Simulation summary

When WNi4Pt5 (P4/mmm) is calculated with DFT (r2SCAN), the largest spin moment within a sphere is 0.98 μB.

When Ti2GeSi3 (Pmmn) is calculated with DFT (r2SCAN), the formation energy is -0.50 eV/atom.

When MnCo2In3 (P4/mmm) is calculated with PBEsol+DMFT, the largest lasting moment of a d shell in the paramagnet is 3.432 μB and the largest instantaneous moment of a d shell is 3.587 μB.

We ran r²SCAN with spin–orbit coupling on VRh4Ga3 (P4/mmm) and found that its magnetic anisotropy constant is 0.38 MJ/m³ and its magnetic anisotropy energy is 0.26 meV per magnetic atom.

When Sc2MgZn16 (R3m) is calculated with DFT (r2SCAN), the mean Bader charge (Sc) is 1.52 e, the mean Bader charge (Mg) is 1.54 e and the mean Bader charge (Zn) is -0.29 e.

When Sc12AgAl3 (P4/mmm) is calculated with DFT (r2SCAN), the bulk modulus is 65 GPa.

We ran hybrid DFT (HSE06) on LaBiTe (Pnma) and found that its calculated band gap is 0.44 eV.

When PdZn4 (Cmmm) is calculated with DFT (r2SCAN), the formation energy is -0.21 eV/atom.